Sb2TeSe5 in Cmcm, (110) surface, ending in 2 Se over Sb2Te by r²SCAN+rVV10 -> Δz of surface Se (positive away from the slab center) 0.17 Å
Sc₂RuInC (scandium ruthenium indium carbide) in P4/mmm, (110)-oriented surface, terminated by half a plane of Sc over RuInC by r²SCAN -> E_surf 1.85 J/m^2
AlCo₂Ir₂V₂Zn in P4̄m2, 193Ir Mössbauer parameters by r²SCAN -> iridium isomer shift referenced to metallic iridium 1.21 mm/s
Nb₆Cu₇ intermetallic in R3̄m, (101̄1)-oriented surface, slab thickness = 12.6 Å by GGA-PBEsol -> E_surf 2.42 J/m^2